Simulation summary

| compound | theory | Fermi-level density of states [per eV per atom] |
|---|---|---|
| alpha-Sr2GeN2 | DFT (r2SCAN) | 0.031 |